compound	space group	method	result
KLi2AsS4	#121	DFT (r2SCAN)	unit cell volume (16 atoms) 358.7 Å³
Cd2HgZn2S5	#160	DFT-PBE	cell volume (hexagonal axes) 714.8 Å³; number of formula units Z 3